Calculated properties

In experiments on AgYTe2 (P-421m), the density is 6.45 g/cm³ (tetragonal, AgGdTe2 type, X-ray). With r2SCAN+rVV10, we obtain for AgYTe$_{2}$ (space group P-42$_{1}$m) a D$_{calc}$ of 6.40 g/cc, an energy relative to competing phases of 2 meV per atom and a crystal binding energy relative to isolated atoms of 4.21 eV per atom.

Calculations on AuPdY (space group I4mm) with r2SCAN yield an elastic modulus c$_{11}$ of 135 GPa, an elastic modulus c$_{12}$ of 89.8 GPa, an elastic modulus c$_{13}$ of 84.5 GPa, an elastic modulus c$_{33}$ of 196 GPa, an elastic modulus c$_{44}$ of 29.5 GPa and an elastic modulus c$_{66}$ of 63.7 GPa.

Calculations on Pd$_{3}$Y$_{2}$Zn (space group P4/mmm) (+1% biaxial strain in the (001) plane) with LDA yield an average volume per atom of 18.0 Å3/atom.

With r2SCAN+rVV10, we obtain for amorphous In71Ga29 oxide (remark: a learned potential made the glass; this method failed its lab check; its conductivities tend to be low) a k$_{AF}$ (T = 600 K) of 0.879 W/(m·K).